| compound | symmetry | theory | result |
|---|---|---|---|
| InY3N4 | I4/mmm, tetragonal | PBEsol | unit cell volume 223.3 Å³; number of formula units Z 2; volume per atom 13.95 Å³ |
| Ga2TlClF6 | Pc, monoclinic | r²SCAN | unit cell volume (Z = 2) 304.6 Å³ |
| Ga2Al3Sb2As3 | Cm, monoclinic | PBEsol | unit cell volume 500.7 Å³; number of formula units Z 2; volume per atom 25.04 Å³ |
| ZrHf3O8 | P-42m, tetragonal | PET-MAD-S 1.6+D3(BJ) (machine-learned potential) | unit cell volume 132.8 Å³; number of formula units Z 1 |
| In6TeS5 | Cm, monoclinic | PBEsol+D3(BJ) | unit cell volume 639.9 Å³; number of formula units Z 2; volume per atom 26.66 Å³ |
| V2Ta2CN | Pm, monoclinic | r²SCAN | unit cell volume (Z = 1) 72.95 Å³; volume per atom 12.16 Å³ |
| PbZrP2O8 | P-3m1 | MS-PBEl | unit cell volume 176.3 Å³; number of atoms in the cell 12 |
| NiCaBa | P21/m, monoclinic | PET-OMat-S (machine-learned potential) | unit cell volume (Z = 2) 210.5 Å³ |